First-principles data

We ran r2SCAN on Ni₁₂AlSb₃ (No. 123) and found that its principal component of the electric field gradient at the aluminum site is -0.06 ×10²¹ V/m², its (V_xx − V_yy)/V_zz at the Al site is 0.00, its magnitude of the Al quadrupole coupling constant is 0.221 MHz and its Al NQR frequency ν_NQR (highest line) is 0.066 MHz. We ran r2SCAN+U on NiRhO2 (Pmmm) and found that its principal component of the electric field gradient at the oxygen site is -1.77 ×10²¹ V/m², its (V_xx − V_yy)/V_zz at the O site is 0.43, its magnitude of the O quadrupole coupling constant is 1.10 MHz and its O NQR frequency ν_NQR (highest line) is 0.318 MHz. We ran r2SCAN on La3Pt4Al2 (C2/m) and found that its principal component of the electric field gradient at the aluminum site is 3.04 ×10²¹ V/m², its (V_xx − V_yy)/V_zz at the Al site is 0.18, its magnitude of the Al quadrupole coupling constant is 10.8 MHz and its Al NQR frequency ν_NQR (highest line) is 3.21 MHz. We ran r2SCAN on Mg₃Ni₂Ga₃ (No. 63) and found that its principal component of the electric field gradient at the nickel site is 1.01 ×10²¹ V/m², its (V_xx − V_yy)/V_zz at the Ni site is 0.92, its magnitude of the Ni quadrupole coupling constant is 3.94 MHz and its Ni NQR frequency ν_NQR (highest line) is 2.23 MHz. When Ca₈NiAu₂ (No. 12) is calculated with r2SCAN, the principal component of the electric field gradient at the nickel site is -1.87 ×10²¹ V/m², the (V_xx − V_yy)/V_zz at the Ni site is 0.59, the magnitude of the Ni quadrupole coupling constant is 7.34 MHz and the Ni NQR frequency ν_NQR (highest line) is 3.87 MHz. When ScHfAu (No. 12) is calculated with r2SCAN, the principal component of the electric field gradient at the scandium site is -1.33 ×10²¹ V/m², the (V_xx − V_yy)/V_zz at the Sc site is 0.65, the magnitude of the Sc quadrupole coupling constant is 7.08 MHz, the Sc NQR frequency ν_NQR (highest line) is 1.45 MHz and the (V_xx − V_yy)/V_zz at the Hf site is 0.94. We ran r2SCAN on ScMn₁₁B (No. 1) and found that its principal component of the electric field gradient at the scandium site is 1.48 ×10²¹ V/m², its (V_xx − V_yy)/V_zz at the Sc site is 0.44, its magnitude of the Sc quadrupole coupling constant is 7.89 MHz, its Sc NQR frequency ν_NQR (highest line) is 1.66 MHz, its principal component of the electric field gradient at the boron site is -0.96 ×10²¹ V/m² and its (V_xx − V_yy)/V_zz at the B site is 0.61. We ran r2SCAN on K₃BS₃O₁₂ (No. 73) and found that its principal component of the electric field gradient at the boron site is 0.73 ×10²¹ V/m², its (V_xx − V_yy)/V_zz at the B site is 0.90, its magnitude of the B quadrupole coupling constant is 0.718 MHz and its B NQR frequency ν_NQR (highest line) is 0.405 MHz. When Mo₄Co₃ (No. 191) is calculated with r2SCAN, the principal component of the electric field gradient at the cobalt site is -4.15 ×10²¹ V/m², the (V_xx − V_yy)/V_zz at the Co site is 0.78, the magnitude of the Co quadrupole coupling constant is 42.2 MHz and the Co NQR frequency ν_NQR (highest line) is 8.45 MHz. When Sr₃Tl₂Pb (No. 65) is calculated with r2SCAN, the principal component of the electric field gradient at the thallium site is 2.23 ×10²¹ V/m², the (V_xx − V_yy)/V_zz at the Tl site is 0.86, the principal component of the electric field gradient at the lead site is 22.0 ×10²¹ V/m² and the (V_xx − V_yy)/V_zz at the Pb site is 0.06. We ran r2SCAN+rVV10 on Rb₂CuHCl₆ (No. 139) and found that its principal component of the electric field gradient at the rubidium site is 0.30 ×10²¹ V/m², its (V_xx − V_yy)/V_zz at the Rb site is 0.00, its magnitude of the Rb quadrupole coupling constant is 0.977 MHz, its Rb NQR frequency ν_NQR (highest line) is 0.488 MHz, its principal component of the electric field gradient at the copper site is -13.9 ×10²¹ V/m² and its (V_xx − V_yy)/V_zz at the Cu site is 0.00. When MnCrVO₄ (No. 74) is calculated with r2SCAN+U, the principal component of the electric field gradient at the manganese site is -0.74 ×10²¹ V/m², the (V_xx − V_yy)/V_zz at the Mn site is 0.76, the magnitude of the Mn quadrupole coupling constant is 5.94 MHz, the Mn NQR frequency ν_NQR (highest line) is 1.64 MHz, the principal component of the electric field gradient at the chromium site is -1.38 ×10²¹ V/m² and the (V_xx − V_yy)/V_zz at the Cr site is 0.43. We ran r2SCAN on La₂ScAgO (No. 123) and found that its principal component of the electric field gradient at the lanthanum site is -3.15 ×10²¹ V/m², its (V_xx − V_yy)/V_zz at the La site is 0.18, its magnitude of the La quadrupole coupling constant is 15.7 MHz, its La NQR frequency ν_NQR (highest line) is 3.35 MHz, its principal component of the electric field gradient at the scandium site is -9.80 ×10²¹ V/m² and its (V_xx − V_yy)/V_zz at the Sc site is 0.00. When SrYCoO4 (Aem2) is calculated with r2SCAN+U, the principal component of the electric field gradient at the cobalt site is 1.03 ×10²¹ V/m², the (V_xx − V_yy)/V_zz at the Co site is 0.17, the magnitude of the Co quadrupole coupling constant is 10.5 MHz and the Co NQR frequency ν_NQR (highest line) is 2.24 MHz. When Cr₂SiO₆ (No. 58) is calculated with r2SCAN+U, the principal component of the electric field gradient at the chromium site is 5.00 ×10²¹ V/m², the (V_xx − V_yy)/V_zz at the Cr site is 0.36, the magnitude of the Cr quadrupole coupling constant is 18.1 MHz, the Cr NQR frequency ν_NQR (highest line) is 9.27 MHz, the principal component of the electric field gradient at the silicon site is -2.75 ×10²¹ V/m² and the (V_xx − V_yy)/V_zz at the Si site is 0.24. We ran r2SCAN on SrZrPd6 (P4/mmm) and found that its principal component of the electric field gradient at the strontium site is -0.38 ×10²¹ V/m², its (V_xx − V_yy)/V_zz at the Sr site is 0.00, its magnitude of the Sr quadrupole coupling constant is 2.80 MHz, its Sr NQR frequency ν_NQR (highest line) is 0.467 MHz, its principal component of the electric field gradient at the zirconium site is -0.31 ×10²¹ V/m² and its (V_xx − V_yy)/V_zz at the Zr site is 0.00. When RaAgAmSe₃ (No. 63) is calculated with r2SCAN+rVV10, the principal component of the electric field gradient at the silver site is -2.52 ×10²¹ V/m², the (V_xx − V_yy)/V_zz at the Ag site is 0.61, the principal component of the electric field gradient at the radium site is 2.21 ×10²¹ V/m² and the (V_xx − V_yy)/V_zz at the Ra site is 0.47. When Cs₂SnAs₂Te₆ (No. 147) is calculated with r2SCAN+rVV10, the principal component of the electric field gradient at the cesium site is 0.77 ×10²¹ V/m², the (V_xx − V_yy)/V_zz at the Cs site is 0.00, the magnitude of the Cs quadrupole coupling constant is 0.064 MHz, the Cs NQR frequency ν_NQR (highest line) is 0.014 MHz, the principal component of the electric field gradient at the tin site is -2.11 ×10²¹ V/m² and the (V_xx − V_yy)/V_zz at the Sn site is 0.00. We ran r2SCAN on LiPmSe₂ (No. 166) and found that its principal component of the electric field gradient at the lithium site is 0.021 ×10²¹ V/m², its (V_xx − V_yy)/V_zz at the Li site is 0.00, its magnitude of the Li quadrupole coupling constant is 0.020 MHz, its Li NQR frequency ν_NQR (highest line) is 0.010 MHz, its principal component of the electric field gradient at the selenium site is -0.52 ×10²¹ V/m² and its (V_xx − V_yy)/V_zz at the Se site is 0.00. When MgPt₅Ag₂ (No. 139) is calculated with r2SCAN, the principal component of the electric field gradient at the magnesium site is -0.34 ×10²¹ V/m², the (V_xx − V_yy)/V_zz at the Mg site is 0.00, the magnitude of the Mg quadrupole coupling constant is 1.61 MHz, the Mg NQR frequency ν_NQR (highest line) is 0.484 MHz, the principal component of the electric field gradient at the silver site is -2.45 ×10²¹ V/m² and the (V_xx − V_yy)/V_zz at the Ag site is 0.00. We ran r2SCAN+rVV10 on Rb2BiPuS4 (P2/m) and found that its principal component of the electric field gradient at the bismuth site is 5.39 ×10²¹ V/m², its (V_xx − V_yy)/V_zz at the Bi site is 0.78, its magnitude of the Bi quadrupole coupling constant is 55.0 MHz and its Bi NQR frequency ν_NQR (highest line) is 8.70 MHz. When CrB-type TaB is calculated with r2SCAN, the principal component of the electric field gradient at the tantalum site is 6.15 ×10²¹ V/m², the (V_xx − V_yy)/V_zz at the Ta site is 0.14, the magnitude of the Ta quadrupole coupling constant is 471 MHz, the Ta NQR frequency ν_NQR (highest line) is 101 MHz, the principal component of the electric field gradient at the boron site is -0.36 ×10²¹ V/m² and the (V_xx − V_yy)/V_zz at the B site is 0.66. When Sr₂Ir₂CuSi₃ (No. 38) is calculated with r2SCAN, the principal component of the electric field gradient at the copper site is 8.46 ×10²¹ V/m², the (V_xx − V_yy)/V_zz at the Cu site is 0.54, the magnitude of the Cu quadrupole coupling constant is 45.0 MHz and the Cu NQR frequency ν_NQR (highest line) is 23.6 MHz. We ran r2SCAN on Mg₂MnPt₃ (No. 65) and found that its principal component of the electric field gradient at the manganese site is -2.24 ×10²¹ V/m², its (V_xx − V_yy)/V_zz at the Mn site is 0.11, its magnitude of the Mn quadrupole coupling constant is 17.8 MHz and its Mn NQR frequency ν_NQR (highest line) is 5.34 MHz. When Mn22CoC6 (Fm-3m) is calculated with r2SCAN, the principal component of the electric field gradient at the cobalt site is -5.71 ×10²¹ V/m², the (V_xx − V_yy)/V_zz at the Co site is 0.44, the magnitude of the Co quadrupole coupling constant is 57.9 MHz, the Co NQR frequency ν_NQR (highest line) is 12.2 MHz, the principal component of the electric field gradient at the carbon site is 0.67 ×10²¹ V/m² and the (V_xx − V_yy)/V_zz at the C site is 0.33. When CaYCuSe₃ (No. 11) is calculated with r2SCAN, the principal component of the electric field gradient at the copper site is 1.23 ×10²¹ V/m², the (V_xx − V_yy)/V_zz at the Cu site is 0.36, the magnitude of the Cu quadrupole coupling constant is 6.54 MHz and the Cu NQR frequency ν_NQR (highest line) is 3.34 MHz. When Ti2Ni9Sn (P4/mmm) is calculated with r2SCAN, the principal component of the electric field gradient at the titanium site is 0.25 ×10²¹ V/m², the (V_xx − V_yy)/V_zz at the Ti site is 0.00, the magnitude of the Ti quadrupole coupling constant is 1.49 MHz, the Ti NQR frequency ν_NQR (highest line) is 0.320 MHz, the principal component of the electric field gradient at the tin site is 1.85 ×10²¹ V/m² and the (V_xx − V_yy)/V_zz at the Sn site is 0.00. We ran r2SCAN+U on Fe₂TiV₃(PO₄)₆ (No. 1) and found that its principal component of the electric field gradient at the titanium site is -1.13 ×10²¹ V/m², its (V_xx − V_yy)/V_zz at the Ti site is 0.89, its magnitude of the Ti quadrupole coupling constant is 6.76 MHz and its Ti NQR frequency ν_NQR (highest line) is 1.32 MHz. When ZnGe(PO4)2 (C2/m) is calculated with r2SCAN, the principal component of the electric field gradient at the zinc site is -12.7 ×10²¹ V/m², the (V_xx − V_yy)/V_zz at the Zn site is 0.33, the magnitude of the Zn quadrupole coupling constant is 37.4 MHz, the Zn NQR frequency ν_NQR (highest line) is 11.0 MHz, the principal component of the electric field gradient at the germanium site is -6.03 ×10²¹ V/m² and the (V_xx − V_yy)/V_zz at the Ge site is 0.27. When La₂YAs₃ (No. 164) is calculated with r2SCAN+rVV10, the principal component of the electric field gradient at the lanthanum site is -0.10 ×10²¹ V/m², the (V_xx − V_yy)/V_zz at the La site is 0.00, the magnitude of the La quadrupole coupling constant is 0.477 MHz, the La NQR frequency ν_NQR (highest line) is 0.102 MHz, the principal component of the electric field gradient at the yttrium site is 0.06 ×10²¹ V/m² and the (V_xx − V_yy)/V_zz at the Y site is 0.00. When Sc₅Au₄Zn (No. 123) is calculated with r2SCAN, the principal component of the electric field gradient at the zinc site is 2.11 ×10²¹ V/m², the (V_xx − V_yy)/V_zz at the Zn site is 0.00, the magnitude of the Zn quadrupole coupling constant is 6.22 MHz and the Zn NQR frequency ν_NQR (highest line) is 1.87 MHz. We ran r2SCAN on HfZr3Mn8 (R3m) and found that its principal component of the electric field gradient at the hafnium site is 3.17 ×10²¹ V/m², its (V_xx − V_yy)/V_zz at the Hf site is 0.50, its magnitude of the Hf quadrupole coupling constant is 259 MHz and its Hf NQR frequency ν_NQR (highest line) is 54.0 MHz.